Computed values

[r²SCAN] SrMo2SnAs6 (P-3m1): net moment per formula unit = 0.00 μB
[r2SCAN+rVV10] Ge2Se3S (C2): net moment per formula unit = 0.00 μB